DFT (r2SCAN) run on MgAgAs-type LuPtSb finished: vibrational Helmholtz free energy at 50 K = 21 meV per atom, vibrational Helmholtz free energy at 100 K = 16 meV per atom, vibrational Helmholtz free energy at 200 K = -9 meV per atom, vibrational Helmholtz free energy at 298 K = -46 meV per atom, vibrational Helmholtz free energy at 600 K = -203 meV per atom, vibrational Helmholtz free energy at 1000 K = -471 meV per atom
DFT (r2SCAN) run on tetragonal Ni2CuAl3 (space group P4/mmm, No. 123) finished: dip position in the reflection spectrum = 710 nm, reflectance R(λ_dip) = 39 %
r²SCAN+rVV10 with HSE06 band edges run on R3c LiNbO3(11-20) on P42/mnm GeO2(100) finished: valence band lineup (LiNbO3 measured from GeO2) = -0.861 eV, conduction band lineup (LiNbO3 measured from GeO2) = 0.425 eV
r²SCAN+rVV10 run on β-InSe, at 300 kelvin finished: median phonon group velocity (heat-carrying modes, minimum-κ direction) = 0.87 km/s, median lifetime of heat-carrying phonons along the direction of lowest thermal conductivity = 80 ps
HSE06 + spin-orbit coupling run on zinc-blende InAs (space group F-43m, No. 216) finished: intrinsic σ/τ at room temperature = 0.0022 ×10¹⁸ per Ω m s, intrinsic σ/τ at 600 K = 0.12 ×10¹⁸ per Ω m s, intrinsic σ/τ at 900 K = 0.55 ×10¹⁸ per Ω m s
DFT (r2SCAN) run on trigonal InGa2N2As (space group P3m1, No. 156), +1.2% equibiaxial strain in (10-10) (remark: without LO-TO splitting) finished: highest-frequency Γ mode without LO–TO splitting = 626 1/cm
r²SCAN+rVV10, for the best-conducting or the mean polarisation run on tetragonal Y5Bi4Se (space group I4/m, No. 87) finished: lowest plasmon energy ħω_p (highest-conductivity or averaged polarization) = 0.81 eV
DFT (r2SCAN) run on orthorhombic Y2CoIrSi4 (space group Amm2, No. 38) finished: mean Y Bader volume = 14.8 Å^3, mean Co Bader volume = 15.2 Å^3, mean Ir Bader volume = 25.3 Å^3, mean Si Bader volume = 16.4 Å^3
DFT (PBEsol) run on trigonal CoAu2AgIn (space group P3m1, No. 156) finished: E_f = 0.1 eV/atom
DFT (r2SCAN) run on cubic Hf3TiN (space group Pm-3m, No. 221) finished: calculated energy band gap = 0.0 eV
r²SCAN+rVV10 run on trigonal Li2SrPbSb2 (space group P-3m1, No. 164) finished: average Bader charge of Li = 0.87 e, average Bader charge of Sr = 1.42 e, average Bader charge of Pb = 0.15 e, average Bader charge of Sb = -1.65 e
hybrid DFT (HSE06) run on orthorhombic Ba4B2ON4 (space group Cmce, No. 64), V(N) center (remark: further charges may be stable) finished: (+/0) level relative to the valence band maximum = 3.19 eV, donor ionization energy (+/0) = 0.82 eV, acceptor ionization energy (0/−) = 3.49 eV, (0/−) level's depth below the conduction band minimum = 0.52 eV, (−/2−) level relative to the valence band maximum = 3.74 eV, (−/2−) level's depth below the conduction band minimum = 0.27 eV